Formula & Symmetry & Case & Theory & Average distance from the dopant site to its 12 nearest neighbors [Å] & Change in average atomic volume [%] \\
\hline
Ag1 Ba2 Ga3 & Fmmm & Hf$_\text{Ba}$ center (next to 2 Ag and 10 Ga), 1 in 8 & DFT-r2SCAN & 3.021 & -10.06 \\